Calculated properties

GeSi₃ (P3m1), (0001) in-plane biaxial strain of -1.6%
functional: GW (G₀W₀@PBE)
calculated band gap: 0.9 eV

CsPa(BO₃)₂ (I4₁/amd), non-spin-polarized
functional: r²SCAN
calculated band gap: 3.4 eV

PtSe (P4₂/mmc)
functional: r²SCAN+rVV10
calculated band gap: 0.2 eV

zincblende aluminium phosphide, under an applied pressure of 4.5 GPa
functional: PBE0
calculated band gap: 2.9 eV
measured: AlP (F-43m) at ambient pressure: band gap 2.45 eV (300 K, indirect)

Pb₃Se₂Br₂ (R3̄m)
functional: HSE06
calculated band gap: 1.5 eV
measured: Pb3Se2Br2 (cubic): band gap 1.48 eV

Hg₂Te₂SO₈ (C2/c)
functional: HSE06
calculated band gap: 4.2 eV

Cu₂InAlO₄ (C2/m), +0.8% uniaxial deformation along [010]
functional: LDA
calculated band gap: 1.1 eV

CaMgAs2O7 (C2)
functional: HSE06
calculated band gap: 5.5 eV

Eu₂GaGe₃ (P3̄m1)
functional: r²SCAN
calculated band gap: 0.0 eV

AsSeI (Pna2₁)
functional: r²SCAN+rVV10
calculated band gap: 1.6 eV

CoVO4 (Cmmm)
functional: HSE06
calculated band gap: 0.8 eV

HfZrCu (Ima2)
functional: r²SCAN
calculated band gap: 0.0 eV

Os₂Au₃Al₃ (P4/mmm)
functional: r²SCAN
calculated band gap: 0.0 eV

Cs5RbI6 (P-3m1)
functional: PBEsol
calculated band gap: 3.9 eV

BaCa₃Ti₄O₁₂ (Pm)
functional: r²SCAN+rVV10
calculated band gap: 2.7 eV

mercury(II) molybdate (C2/c)
functional: HSE06
calculated band gap: 3.4 eV